Computed values

La5Y3Se8 [R-3m] was studied in r2SCAN+rVV10, where its unit cell volume (hexagonal axes) equals 1266 Å³ and its number of formula units Z equals 3.

Within DFT-LDA, K2Pt [Fm-3m] is found to have a cell volume (12 atoms) of 383.3 Å³ and a volume per atom of 31.94 Å³.

Na2MoOF5 [I4mm] was studied in HSE06 hybrid DFT, where its cell volume V equals 315.0 Å³, its number of atoms in the cell equals 18 and its volume per atom equals 17.50 Å³.

ScPd8 [I4/mmm] was studied in SevenNet-0 (machine-learned potential), where its cell volume V equals 283.3 Å³ and its number of formula units Z equals 2.

RbAsS2 [Cc] was studied in DFT-LDA, where its cell volume V (Z = 4) equals 463.6 Å³.

Within r2SCAN meta-GGA, PtCuZn2 [Pmmn] is found to have a unit-cell volume (8 atoms) of 107.4 Å³ and a volume per atom of 13.43 Å³.

Within r2SCAN+D3(BJ)-ATM, In4AlN2Sb3 [R3m] is found to have a unit cell volume (hexagonal axes, 30 atoms) of 747.6 Å³ and a volume per atom of 24.92 Å³.

InSe [P-1] was studied in rVV10, where its unit cell volume equals 111.6 Å³ and its number of atoms in the cell equals 4.

Within BEEF-vdW, K2BaPtO4 [I-4m2] is found to have a cell volume (Z = 2) of 294.4 Å³.

Within r2SCAN meta-GGA, Mg2AuAl3 [P63/mmc] is found to have a unit cell volume of 212.3 Å³ and a number of formula units Z of 2.

V3Pd2Pt [P4/mmm] was studied in HSE06 hybrid DFT, where its unit cell volume (6 atoms) equals 82.59 Å³.

Within DFT (PBEsol), Al3InN4 [Pm-3m] is found to have a cell volume V of 76.87 Å³ and a number of formula units Z of 1.

KPt2ScTe6 [P-31m] was studied in r2SCAN+rVV10, where its unit cell volume equals 333.7 Å³, its number of formula units Z equals 1 and its volume per atom equals 33.37 Å³.

CoCuAs4 [P-1] was studied in DFT-LDA, where its unit cell volume equals 99.36 Å³ and its number of formula units Z equals 1.

Within r2SCAN+rVV10, LiMgSb [P63mc] is found to have a volume of the conventional unit cell of 144.3 Å³ and a number of formula units Z of 2.

Cu2AgIn [Imm2] was studied in r2SCAN meta-GGA, where its cell volume (8 atoms) equals 122.9 Å³.